HSE06+SOC predicts that Zr2NiP2 [P6_3/mmc, No. 194] has a σ/τ (undoped, 300 K) of 130 ×10¹⁸ per Ω m s, a σ/τ (undoped, 600 K) of 140 ×10¹⁸ per Ω m s and a σ/τ (undoped, 900 K) of 150 ×10¹⁸ per Ω m s. HSE06+SOC predicts that RbAuTe [Pmma] has an a-axis electrical conductivity per relaxation time σ/τ of the undoped material at 900 K of 0.0028 ×10¹⁸ per Ω m s, an intrinsic electrical conductivity in the b direction divided by the relaxation time at 900 K of 0.00056 ×10¹⁸ per Ω m s and a ratio of c-axis electrical conductivity to relaxation time at 900 K without doping of 0.00061 ×10¹⁸ per Ω m s. r²SCAN+SOC predicts that Hg2GeSe4 [I-4, No. 82] (remark: The undoped crystal's own electrons and holes change the coefficient by 10 μV/K or more up to 10¹⁹ per cm³ at 900 K, and the second set's often at heavier doping and lower temperature too. Those values hang on the gap, and on giving electrons and holes the same relaxation time. r2SCAN usually makes a gap too narrow. HSE06 gives these bands a gap of 1.14 eV) has an a-axis electrical conductivity per relaxation time σ/τ of the undoped material at 600 K of 0.0041 ×10¹⁸ per Ω m s, an a-axis electrical conductivity per relaxation time σ/τ of the undoped material at 900 K of 0.080 ×10¹⁸ per Ω m s, a ratio of c-axis electrical conductivity to relaxation time at 600 K without doping of 0.0036 ×10¹⁸ per Ω m s and a ratio of c-axis electrical conductivity to relaxation time at 900 K without doping of 0.069 ×10¹⁸ per Ω m s. HSE06+SOC gives Ba2Ca2P2O [I4/mmm, No. 139] a σ/τ (undoped, 600 K) of 8.4e-05 ×10¹⁸ per Ω m s and a σ/τ (undoped, 900 K) of 0.0056 ×10¹⁸ per Ω m s. r²SCAN+SOC predicts that Pb2Se5 [P1, No. 1] (remark: The undoped crystal's own electrons and holes change the coefficient by 10 μV/K or more up to 10¹⁸ per cm³ at 300 K, up to 10¹⁹ at 600 K and up to 10²⁰ at 900 K, and the second set's often at heavier doping and lower temperature too. Those values, of which some even have their sign reversed, hang on the gap, and on giving electrons and holes the same relaxation time. r2SCAN usually makes a gap too narrow. HSE06 gives these bands a gap of 0.59 eV) has a smallest eigenvalue of the σ/τ tensor at zero doping and 300 K of 0.012 ×10¹⁸ per Ω m s, a smallest eigenvalue of the σ/τ tensor at zero doping and 600 K of 0.35 ×10¹⁸ per Ω m s and a smallest eigenvalue of the σ/τ tensor at zero doping and 900 K of 1.1 ×10¹⁸ per Ω m s. r²SCAN+SOC predicts that wurtzite CdO [P63mc] (remark: The undoped crystal's own electrons and holes change the coefficient by 10 μV/K or more up to 10¹⁹ per cm³ at 300 K, up to 10²⁰ at 600 K and up to 10²⁰ at 900 K, and the second set's often at heavier doping and lower temperature too. Those values, of which some even have their sign reversed, hang on the gap, and on giving electrons and holes the same relaxation time. r2SCAN usually makes a gap too narrow. HSE06 gives these bands a gap of 1.10 eV) has a σ/τ (undoped, 300 K) of 0.082 ×10¹⁸ per Ω m s, a σ/τ (undoped, 600 K) of 0.83 ×10¹⁸ per Ω m s and a σ/τ (undoped, 900 K) of 2.2 ×10¹⁸ per Ω m s. r²SCAN+SOC gives ordered Sn0.5Ge0.5Te [R3m, No. 160] (remark: The undoped crystal's own electrons and holes change the coefficient by 10 μV/K or more up to 10¹⁹ per cm³ at 300 K, up to 10²⁰ at 600 K and up to 10²⁰ at 900 K, and the second set's often at heavier doping and lower temperature too. Those values, of which some even have their sign reversed, hang on the overlap, and on giving electrons and holes the same relaxation time. r2SCAN can close a real gap. HSE06 gives these bands a gap of 0.05 eV) a σ/τ (undoped, 300 K) of 4.6 ×10¹⁸ per Ω m s, a σ/τ (undoped, 600 K) of 9.1 ×10¹⁸ per Ω m s and a σ/τ (undoped, 900 K) of 15 ×10¹⁸ per Ω m s. HSE06+SOC predicts that CdZn3O4 [P3m1] has a σ/τ (undoped, 900 K) of 0.00023 ×10¹⁸ per Ω m s. r²SCAN+SOC gives NaCl-type praseodymium monobismuthide (remark: The undoped crystal's own electrons and holes change the coefficient by 10 μV/K or more up to 10²⁰ per cm³ at 300 K, up to 10²¹ at 600 K and up to 10²¹ at 900 K, and the second set's often at heavier doping and lower temperature too. Those values, of which some even have their sign reversed, hang on the overlap, and on giving electrons and holes the same relaxation time. r2SCAN can close a real gap. In the DFT code and without spin-orbit coupling, HSE06 gives these bands no gap) a σ/τ (undoped, 300 K) of 100 ×10¹⁸ per Ω m s, a σ/τ (undoped, 600 K) of 100 ×10¹⁸ per Ω m s and a σ/τ (undoped, 900 K) of 100 ×10¹⁸ per Ω m s. r²SCAN+SOC gives Ge3As2Te6 [R-3m] (remark: The undoped crystal's own electrons and holes change the coefficient by 10 μV/K or more up to 10¹⁸ per cm³ at 300 K, up to 10¹⁹ at 600 K and up to 10²⁰ at 900 K, and the second set's often at heavier doping and lower temperature too. Those values hang on the gap, and on giving electrons and holes the same relaxation time. r2SCAN usually makes a gap too narrow) an a-axis electrical conductivity per relaxation time σ/τ of the undoped material at 300 K of 0.26 ×10¹⁸ per Ω m s, an a-axis electrical conductivity per relaxation time σ/τ of the undoped material at 600 K of 3.2 ×10¹⁸ per Ω m s and an a-axis electrical conductivity per relaxation time σ/τ of the undoped material at 900 K of 9.6 ×10¹⁸ per Ω m s. r²SCAN+SOC predicts that Tl2CdSnTe4 [I-42m] (remark: The undoped crystal's own electrons and holes change the coefficient by 10 μV/K or more up to 10¹⁸ per cm³ at 600 K and up to 10¹⁹ at 900 K, and the second set's often at heavier doping and lower temperature too. Those values, of which some even have their sign reversed, hang on the gap, and on giving electrons and holes the same relaxation time. r2SCAN usually makes a gap too narrow. HSE06 gives these bands a gap of 0.68 eV) has a σ/τ (undoped, 300 K) of 0.00017 ×10¹⁸ per Ω m s, a σ/τ (undoped, 600 K) of 0.051 ×10¹⁸ per Ω m s and a σ/τ (undoped, 900 K) of 0.43 ×10¹⁸ per Ω m s. r²SCAN+SOC gives Ag2InGaS4 [I-4, No. 82] (remark: The undoped crystal's own electrons and holes change the coefficient by 10 μV/K or more up to 10¹⁸ per cm³ at 900 K, and the second set's often at heavier doping and lower temperature too. Those values hang on the gap, and on giving electrons and holes the same relaxation time. r2SCAN usually makes a gap too narrow. HSE06 gives these bands a gap of 1.83 eV) a σ/τ (undoped, 600 K) of 7.2e-05 ×10¹⁸ per Ω m s and a σ/τ (undoped, 900 K) of 0.0063 ×10¹⁸ per Ω m s.